{"formula": "Fe14CoCd", "sg": "Cmmm, No. 65", "xc": "PBEsol", "remark": "another spin order may be lower", "magnetic moment [μB per formula unit]": 33.62}
{"formula": "shandite-type Pd3Tl2S2", "xc": "r2SCAN", "magnetic moment [μB/formula unit]": 0.00}
{"formula": "Na3LaTa4O12F2", "sg": "R-3m, No. 166", "xc": "r2SCAN", "net moment [μB per formula unit]": 0.00}
{"formula": "Pt2BiSb", "sg": "P-6m2, No. 187", "xc": "r2SCAN", "total spin moment per formula unit [μB]": 0.00}